First-principles data

| compound | symmetry | method | remark | paramagnetic Curie–Weiss temperature [K] |
|---|---|---|---|---|
| lead iron chloride (PbFe₂Cl₈) | C2/m | r2SCAN+U+rVV10 | - | -58 |
| Zr-V-Ni compound Zr₂V₃Ni | R3̄m | DFT-r2SCAN | With all its spins parallel, the crystal lies 1.5 meV per spin above this order in r2SCAN, which is far less than in the model. So its spins don't follow the model, and none of these values can be relied on | -68 |
| iron scandium iodide (Fe₂ScI₈) | C2/m | r2SCAN+U+rVV10 | - | -42 |
| NiPt(BO₃)₂ | R3̄ | r2SCAN+U | - | 1.6 |
| Y-Mg-Co compound YMg₂Co | Cmcm | DFT-r2SCAN | - | 217 |
| barium manganese tin oxide (Ba₃MnSn₂O₉) | P3̄m1 | r2SCAN+U | - | -13 |
| L10 VIr | - | DFT-r2SCAN | - | -45 |
| Y-Hf-Co compound Y₂HfCo₂ | Immm | DFT-r2SCAN | - | 136 |
| barium rhodium iridium oxide (Ba₂RhIrO₆) | C2/m | DFT-r2SCAN | - | 102 |
| tin niobium fluoride (SnNbF₆) | C2/m | DFT-r2SCAN | - | 1.5 |
| Li₂AgP₂O₇ | C2/c | DFT-r2SCAN | - | -26 |
| Gd₂H₂ICl₃ | P3m1 | r2SCAN+rVV10 | - | -19 |
| V-In-Sn compound V₂InSn₂ | Cmce | DFT-r2SCAN | - | -1660 |
| potassium manganese chloride (K₃MnCl₆) | P2₁/c | r2SCAN+U+rVV10 | - | 0.85 |
| Al₂VO(BO₃)₂ | R32 | r2SCAN+U | - | -19 |
| MnRhTaO6 | P42nm | r2SCAN+U | - | -43 |
| magnesium cobalt oxide (Mg₂Co₃O₈) | P1̄ | r2SCAN+U | - | -4.1 |
| cesium lithium technetium iodide (CsLiTcI₆) | P312 | r2SCAN+rVV10 | - | -27 |